Simulation summary

crystal  space group  system  functional  result
Pb3STe2  I4/mmm, #139  ε_biax = -1.6% in the (001) plane  PET-OMat-S (machine-learned potential)  volume 31.9 Å³ per atom
lutetium oxychloride  P4/nmm, #129  -  r²SCAN, of the electrons alone, at long wavelengths  refractive index 1.946; birefringence 0.132